Calculated properties

1. HgMgLiF₆ [#15]: r2SCAN meta-GGA volume of the conventional unit cell 426.6 Å³, number of atoms in the cell 36